Formula  Space group  Functional  Result
Np₃YLi₄Se₈  R-3m  r²SCAN  Li–Se nearest-neighbor distance 2.86 angstrom; Y–Se nearest-neighbor distance 2.88 angstrom; Np–Se nearest-neighbor distance 2.93 angstrom
Pd₂Se₃  R-3c  r²SCAN  Pd–Se nearest-neighbor distance 2.54 angstrom
C₁₂H₁₄AgF₆N₆P  C2/c  r2SCAN+rVV10  C–H nearest-neighbor distance 1.08 angstrom; C–N nearest-neighbor distance 1.33 angstrom; P–F nearest-neighbor distance 1.61 angstrom; Ag–N nearest-neighbor distance 2.11 angstrom
Sn₃PdIrRhLa₃  P-6  r²SCAN  Rh–Sn nearest-neighbor distance 2.81 angstrom; Ir–Sn nearest-neighbor distance 2.93 angstrom; Pd–Sn nearest-neighbor distance 2.93 angstrom; La–Ir nearest-neighbor distance 3.06 angstrom
ZrSc₃  P6₃/mmc  r²SCAN  Sc–Zr nearest-neighbor distance 3.21 angstrom
IrNi₃Hf₄  Pm  r²SCAN  Hf–Ni nearest-neighbor distance 2.58 angstrom; nearest-neighbour spacing d(Ni–Ni) 2.60 angstrom; Hf–Ir nearest-neighbor distance 2.67 angstrom
Ce₂CsBr₇  Pnma  r2SCAN+U  Ce–Br nearest-neighbor distance 2.95 angstrom; Cs–Br nearest-neighbor distance 3.78 angstrom
AlCrRu₂  P4/mmm  r²SCAN  Ru–Cr nearest-neighbor distance 2.56 angstrom; Ru–Al nearest-neighbor distance 2.58 angstrom